Ca6S5Se [C2/m]; GGA-PBEsol; cell volume (Z = 2): 547.8 Å³
ZrP$_2$S$_7$ [Fddd, no. 70]; r2SCAN+rVV10; cell volume (160 atoms): 3830 Å³
indium(III) nitride; GFN1-xTB (tight binding); cell volume: 69.65 Å³; number of atoms in the cell: 4
Co$_2$Pd$_5$Ni$_5$ [C2/m, no. 12]; r²SCAN; cell volume: 301.8 Å³; number of atoms in the cell: 24
Rh$_2$IrS$_4$ [C2/m, no. 12]; r2SCAN+rVV10; cell volume: 667.0 Å³; number of atoms in the cell: 42
TlMo(AsO4)2 [P-1]; r2SCAN+U; cell volume (12 atoms): 188.8 Å³; volume per atom: 15.73 Å³
Ag$_2$Au$_3$In [C2, no. 5]; SevenNet-0 (machine-learned potential); cell volume: 224.5 Å³; number of formula units Z: 2; volume per atom: 18.71 Å³
Li4FeO5 [P-1]; r2SCAN+U; cell volume: 166.8 Å³; number of formula units Z: 2; volume per atom: 8.340 Å³
AlAsS$_4$ [I$\bar{4}$, no. 82]; GGA-PBEsol; cell volume: 279.9 Å³; number of atoms in the cell: 12
ZrBeZn [P6$_3$mc, no. 186]; r²SCAN; cell volume: 91.92 Å³; number of formula units Z: 2
La2SbSe [R-3m]; OFR2; cell volume (hexagonal axes, Z = 3): 367.7 Å³
Pb$_2$HgCrO$_6$ [P$\bar{1}$, no. 2]; r2SCAN+rVV10; cell volume (20 atoms): 327.0 Å³
HfSi$_2$O$_6$ [C222, no. 21]; GGA-PBE; cell volume (Z = 2): 307.9 Å³; volume per atom: 17.11 Å³
BiMnNbO$_5$ [P$\bar{1}$, no. 2]; r2SCAN+U; cell volume (16 atoms): 244.3 Å³
gallium antimonide [I$\bar{4}$m2, no. 119]; GGA-PBEsol; cell volume: 91.38 Å³; number of formula units Z: 2; volume per atom: 22.84 Å³
Hf$_4$C$_3$O$_2$ [P$\bar{3}$m1, no. 164]; r²SCAN; cell volume (9 atoms): 119.0 Å³
Sb3As [R-3m]; GGA-PBEsol; cell volume (hexagonal axes, 24 atoms): 669.3 Å³
Ba$_3$Ag$_2$Ge$_2$Te [R$\bar{3}$m, no. 166]; GGA-PBEsol; cell volume (hexagonal axes): 740.2 Å³; number of formula units Z: 3
YTaO4 [P21]; GGA-PBEsol; cell volume (Z = 2): 140.5 Å³
CoPd$_3$ [Cmmm, no. 65]; PET-OMat-S (machine-learned potential); cell volume: 115.2 Å³; number of formula units Z: 2
Zr$_4$Pt$_4$SiGe$_3$ [Pm, no. 6]; HSE; cell volume: 201.6 Å³; number of formula units Z: 1
hcp tungsten; DFT-LDA; cell volume: 31.45 Å³; number of atoms in the cell: 2
dhcp palladium [P6$_3$/mmc, no. 194]; GGA-PBEsol; cell volume (4 atoms): 58.31 Å³
ScInO$_3$ [Pnma, no. 62]; r2SCAN+D3(BJ); cell volume: 236.6 Å³; number of formula units Z: 4
Sn3Ge3Si4 [Imm2]; r²SCAN; cell volume: 499.2 Å³; number of atoms in the cell: 20
Hg$_2$SSe [P$\bar{4}$m2, no. 115]; revPBE; cell volume: 121.3 Å³; number of formula units Z: 1; volume per atom: 30.32 Å³
post-perovskite manganese metagermanate; r²SCAN (remark: not the ground state); cell volume (Z = 4): 193.4 Å³
manganese metal [P6$_3$/mmc, no. 194]; PET-OMAD-S (machine-learned potential); cell volume (6 atoms): 62.10 Å³
BaIn(BF$_4$)F$_2$ [P1, no. 1]; r²SCAN; cell volume: 144.3 Å³; number of formula units Z: 1
PtVS$_4$ [P1, no. 1]; r2SCAN+rVV10; cell volume: 114.8 Å³; number of formula units Z: 1; volume per atom: 19.14 Å³
monoclinic bismuth manganite [C2/c, no. 15]; rVV10; cell volume: 501.2 Å³; number of atoms in the cell: 40
CaHOBr [P6$_3$mc, no. 186]; HSE; cell volume: 140.7 Å³; number of formula units Z: 2